Simulation summary

[r²SCAN+rVV10] tetragonal Cu₂AgSbTe₄ (space group I-42m, No. 121), Clᵢ defect (remark: with the framework broken): Cl binding energy (one added atom) = 0.06 eV